Simulation summary

When Cu12Sb3AsS16 (Amm2) is calculated with r2SCAN, the Cu-3d N(EF) per eV per Cu atom is 0.091, the Sb-5s N(EF) per eV per Sb atom is 0.049, the Sb-5p N(EF) per eV per Sb atom is 0.007, the As-4s N(EF) per eV per As atom is 0.049, the As-4p N(EF) per eV per As atom is 0.006 and the S-3p N(EF) per eV per S atom is 0.096.
When KMgAs (P4/nmm) is calculated with r2SCAN+rVV10, the magnetization M is 0.00 μB per atom.
We ran r2SCAN+U on rhombohedral MoCoF6 (R-3, no. 148) and found that its local magnetic moment on Co is 2.65 μB and its local magnetic moment on Mo is -1.12 μB.
When orthorhombic Sr2Si (at T = 300 K) is calculated with r2SCAN, the lattice thermal conductivity is 1.5 W/m-K, the monoisotopic lattice thermal conductivity is 1.5 W/m-K, the κL at 100 nm grain size is 1.2 W/m-K, the lattice thermal diffusivity is 1.3 mm²/s, the volumetric heat capacity at constant volume is 1.20 MJ/(m³ K) and the heat-capacity-weighted mean anharmonic linewidth relative to frequency (%) is 2.2.